DFT results

Calculations on BI3 (P63/m) with r²SCAN+rVV10 yield a calculated direct band gap of 3.13 eV.
With HSE, we obtain for MgGaAlH8 (P2) a calculated direct band gap of 4.25 eV.